[r2SCAN + SOC] Bi3InO7 (C2221, No. 20) (remark: The undoped crystal's own electrons and holes change the coefficient by 10 μV/K or more up to 10¹⁹ per cm³ at 300 K, up to 10²⁰ at 600 K and up to 10²¹ at 900 K, and the second set's often at heavier doping and lower temperature too. Those values, of which some even have their sign reversed, hang on the gap, and on giving electrons and holes the same relaxation time. r2SCAN usually makes a gap too narrow. HSE06 gives these bands a gap of 0.39 eV): undoped conductivity over relaxation time (300 K) = 0.097 ×10¹⁸ per Ω m s, undoped conductivity over relaxation time (600 K) = 2.2 ×10¹⁸ per Ω m s, undoped conductivity over relaxation time (900 K) = 6.3 ×10¹⁸ per Ω m s
[r2SCAN shifted to the HSE06 gap] CaZrWO6 (P-31c, No. 163): onset of direct absorption at 1 per μm = 5.05 eV, computed onset above band gap = 0.03 eV, onset of direct absorption at 10 per μm = 5.17 eV, direct absorption at 589 nm = 0.00 per μm, efficiency of an ideal solar cell 0.5 μm thick by direct absorption = 0.0 %
[DFT (r2SCAN)] TaCo2B (P21/c, No. 14): density of states within about 0.4 eV of the Fermi level = 0.776 states/eV per atom, shear modulus (Hill average) = 146.1 GPa, Young's modulus (Hill average) = 376.5 GPa, Poisson's ratio (Hill average) = 0.289, longitudinal speed of sound in a polycrystal = 6.343 km/s, transverse speed of sound in a polycrystal = 3.458 km/s
[r2SCAN with HSE06 band edges] orthorhombic perovskite strontium zirconium trioxide (Pnma, No. 62), Sr_Zr center, under the most favorable growth conditions for the defect (remark: further charges may be stable): formation energy with Fermi level in mid gap = 0.99 eV
[r2SCAN+rVV10] Hf4SiTe5 (C2/m): nearest neighbours (Hf–Si) = 2.61 Å, nearest neighbours (Hf–Te) = 2.85 Å
[DFT (PBEsol)] SnAu (R-3m, No. 166): bulk modulus = 71 GPa
[r2SCAN+rVV10] cubic CdSe (100)/ZnSnAs2 (100) interface, lattice match 3: shortest distance across = 2.46 Å
[r2SCAN with HSE06 band edges] SrCuInS3 (P21/m, No. 11), In_Cu center, under the most favorable growth conditions for the defect: formation energy with Fermi level at valence band top (charge +2) = 0.16 eV, formation energy with Fermi level at valence band top (charge 0) = 2.42 eV, formation energy with Fermi level at valence band top (charge -1) = 4.23 eV, formation energy with Fermi level at valence band top (charge -2) = 5.78 eV, formation energy with Fermi level at valence band top (charge -3) = 8.06 eV
[r2SCAN shifted to the HSE06 gap] Y3CuO6 (P-1, No. 2): refractive index at 589 nm (at 36° from a) = 1.98, refractive index at 589 nm (at 29° from c) = 2.44, refractive index at 589 nm (at 18° from b) = 2.57
[DFT (r2SCAN)] LaCu6P2 (P4/mmm, No. 123): electrons per atom (filled shells, P 3p) = 4.0, band centre from the Fermi level (filled shells, P 3p) = -3.94 eV
[DFT (r2SCAN)] Nb3CrGa2C2 (P3m1, No. 156): reflectance (450 nm) = 48 %, reflectance (550 nm) = 49 %, reflectance (633 nm) = 51 %, reflectance (650 nm) = 52 %
[DFT (r2SCAN)] amorphous Si1O0.44N1.04 on Si3Ge (remark: a learned potential made the glass; this method failed its lab check): insulator density = 2.609 g/cm³, insulator's optical permittivity = 3.225
[hybrid DFT (HSE06)] FrKAgAuTe2 (P-3m1), 2 + 2 superlattice: volume = 35 Å³/atom
[r2SCAN+rVV10] KNaZnCl4 (P21/m, No. 11): mean Bader charge (K) = 0.87 e, mean Bader charge (Na) = 0.89 e, mean Bader charge (Zn) = 1.15 e, mean Bader charge (Cl) = -0.73 e
[DFT (r2SCAN)] CdTe (110) contacted by Cd: interface energy = 0.539 J/m²
[r2SCAN+rVV10] CsIrGa4Ge2 (P4/mmm, No. 123): formation energy = -0.2 eV/atom
[r2SCAN+rVV10] CsCrTe2 (R3m, No. 160): hole mass (in the ab plane) = 0.61 m_e
[hybrid DFT (HSE06)] half-Heusler HoPdBi: undoped conductivity over relaxation time (300 K) = 0.042 ×10¹⁸ per Ω m s, undoped conductivity over relaxation time (600 K) = 0.91 ×10¹⁸ per Ω m s, undoped conductivity over relaxation time (900 K) = 3.6 ×10¹⁸ per Ω m s
[HSE06 + SOC] BeCdGe2As4 (I-4), electrons: highest power factor over relaxation time (300 K) = 8.0 ×10¹⁰ W/(m K² s), highest power factor over relaxation time (600 K) = 29 ×10¹⁰ W/(m K² s), highest power factor over relaxation time (900 K) = 54 ×10¹⁰ W/(m K² s)
[r2SCAN+rVV10] Al2GeTe (I-42d, No. 122), at a temperature of 300 K: frequency below which heat is carried (50%) = 43 cm-1, frequency below which heat is carried (90%) = 94 cm-1
[r2SCAN+rVV10] Sc5PTe5 (C2/m): resistivity times mean free path along worst axis = 34.5 ×10⁻¹⁶ Ω m²
[r2SCAN+rVV10] C10H15N5O4 (P21, No. 4): energy above hull = 190 meV/atom, cohesive energy = 4.66 eV/atom, density = 1.60 g/cm³
[hybrid DFT (HSE06)] LiAgTiO3 (C2/m, No. 12) (remark: without LO-TO splitting): highest zone-center phonon frequency = 752 cm-1
[DFT (r2SCAN)] ScMn2Pd9 (P4/mmm, No. 123): formation energy = -0.5 eV/atom